DFT results

tetragonal CsKH2Br4 (space group #97); r²SCAN; unit cell volume: 510.9 Å³; number of formula units Z: 2
orthorhombic InAlAsSb (space group #25); r²SCAN; unit cell volume: 115.0 Å³; number of formula units Z: 1
orthorhombic Ba2TmCu4O8 (space group #65); r²SCAN; unit cell volume: 398.4 Å³; number of atoms in the cell: 30
orthorhombic Se3O4 (space group #47); PBE+D3(BJ); unit cell volume (Z = 2): 247.8 Å³
orthorhombic Cu2SbTe (space group #38); GGA-PBEsol; unit cell volume: 162.2 Å³; number of formula units Z: 2
rhombohedral BiAsSe3 (space group #160); rVV10; unit cell volume (hexagonal axes): 403.8 Å³; number of formula units Z: 3
rhombohedral Eu2Hg6Zn3 (space group #167); PBE+U; unit cell volume (hexagonal axes): 1604 Å³; number of atoms in the cell: 66
tetragonal Ho2SbO2 (space group #139); r²SCAN; unit cell volume: 197.7 Å³; number of formula units Z: 2; volume per atom: 19.77 Å³
hexagonal PtNbS2 (space group #187); GGA-PBE; unit cell volume: 70.36 Å³; number of atoms in the cell: 4
monoclinic Co3Pd8 (space group #12); EAM (force field); unit cell volume: 305.7 Å³; number of atoms in the cell: 22; volume per atom: 13.89 Å³
cubic BaBiO3 (space group #221); r²SCAN; unit cell volume: 83.40 Å³; number of atoms in the cell: 5
tetragonal Cs2TlNiOF5 (space group #107); r2SCAN+U; unit cell volume (Z = 2): 344.0 Å³
tetragonal LaRh2Zn2B (space group #123); AM05; unit cell volume (Z = 1): 95.90 Å³; volume per atom: 15.98 Å³
hexagonal ZrIrSn (space group #189); r²SCAN; unit cell volume (Z = 3): 173.5 Å³; volume per atom: 19.28 Å³
triclinic Mg3ZnGa2P2N8 (space group #1); PET-OMAD-S+D3(BJ) (machine-learned potential); unit cell volume: 171.1 Å³; number of formula units Z: 1
Zr3Rh2Zn (space group P4/mmm); r²SCAN; unit cell volume: 107.2 Å³; number of formula units Z: 1; volume per atom: 17.86 Å³
trigonal ZnGeC (space group #147); r²SCAN; unit cell volume (72 atoms): 1176 Å³; volume per atom: 16.33 Å³
monoclinic Sn2PtS6 (space group #12); r2SCAN+D3(BJ); unit cell volume (18 atoms): 388.8 Å³; volume per atom: 21.60 Å³
tetragonal HfZn2Sb (space group #119); GGA-PBEsol; unit cell volume (8 atoms): 142.5 Å³
trigonal W4MoCAs4 (space group #156); PET-OMat-S (machine-learned potential); unit cell volume (10 atoms): 151.0 Å³
cubic BaPdSi (space group #198); GGA-PBEsol; unit cell volume: 291.1 Å³; number of formula units Z: 4
orthorhombic KScTi2O6 (space group #38); SevenNet-0+D3(BJ) (machine-learned potential); unit cell volume: 237.4 Å³; number of atoms in the cell: 20
monoclinic Al2Se2S (space group #8); r2SCAN+D3(BJ); unit cell volume: 434.0 Å³; number of atoms in the cell: 20
Na2AgSbCl6 (space group R3); r2SCAN+rVV10; unit cell volume (hexagonal axes, 30 atoms): 754.8 Å³
tetragonal Cr2RuIr5 (space group #139); PET-OMat-S (machine-learned potential); unit cell volume (16 atoms): 221.6 Å³
rutile IrO2; GGA-PBE (remark: doubtful); unit cell volume: 65.75 Å³; number of formula units Z: 2; volume per atom: 10.96 Å³
Ag3Zn3Sn2 (space group Pmm2); PET-OMAD-S (machine-learned potential); unit cell volume: 145.7 Å³; number of atoms in the cell: 8
hexagonal Pt2Si (space group #189); PET-OMAD-S (machine-learned potential); unit cell volume: 128.9 Å³; number of atoms in the cell: 9
α-Y2Si2O7 (space group P-1); r²SCAN; unit cell volume: 525.8 Å³; number of formula units Z: 4; volume per atom: 11.95 Å³
Co8Fe4SiGe3 (space group Pm-3m); PET-OMat-S (machine-learned potential); unit cell volume: 186.4 Å³; number of atoms in the cell: 16
orthorhombic NaSc(SeO3)2 (space group #62); SCAN; unit cell volume: 567.2 Å³; number of atoms in the cell: 40; volume per atom: 14.18 Å³
hexagonal Zr3Pt2LiZn3 (space group #189); r2SCAN+SOC; unit cell volume (9 atoms): 154.8 Å³